When Mo3Ni2 intermetallic (C2/m) is calculated with GGA-PBEsol, the electronic density of states near the Fermi level (within about 0.2 eV) is 0.519 states/eV per atom.